First-principles data

Q: What does revPBE give for brownmillerite Sr₂Co₂O₅ (Ima2)?
A: The calculated band gap Eg is 0.00 eV.

Task: estimate the DFT (r2SCAN) result for tetragonal LaCuAuGe₂ (I4̄m2).
Answer: calculated band gap Eg 0.00 eV

Task: estimate the DD-RSH-CAM result for cubic Mg₆TiO₈ (Fm3̄m).
Answer: calculated band gap Eg 7.76 eV

Q: What does HISS+SOC give for TiNiSi (P4/nmm) (on the lattice of ZrNiSi)?
A: The calculated band gap Eg is 0.00 eV.